DFT results

| crystal | symmetry | case | theory | remark | result | experiment |
|---|---|---|---|---|---|---|
| monoclinic TaNb2Mo8 | No. 12 | - | HSE06 hybrid DFT | - | V/N 16.0 Å3/atom | - |
| triclinic C4H4ClCuN2S | No. 2 | - | r2SCAN+rVV10 | - | effective electron mass at 7° to the a* axis 2.5 m0; conduction-band effective mass at 5° to the b direction 9.9 m0 | - |
| chalcopyrite CuFeS2 | - | - | HSE06 hybrid DFT | without scattering by spins | HSE06 lattice thermal conductivity in the a direction at 300 K from the phonon BTE 8.86 W m⁻¹ K⁻¹; lattice contribution to the thermal conductivity along b at 300 K (Boltzmann transport, HSE06 hybrid functional) 8.86 W m⁻¹ K⁻¹; lattice thermal cond. κ_latt ∥ c (T = 300 K, HSE06, Boltzmann eq.) 9.33 W m⁻¹ K⁻¹; average isotopically pure lattice thermal conductivity at 300 K (BTE, HSE06) 9.06 W m⁻¹ K⁻¹; largest eigenvalue of the κ_l tensor at 300 K (HSE06 + BTE) 9.33 W m⁻¹ K⁻¹ | thermal conductivity = 0.065 W/(cm K) (chalcopyrite) |
| orthorhombic NaHF2 | No. 58 | T = 300 K | r2SCAN meta-GGA | - | median free path of the heat carriers 8.4 nm; median speed of heat-carrying phonons 2.4 km s⁻¹ | - |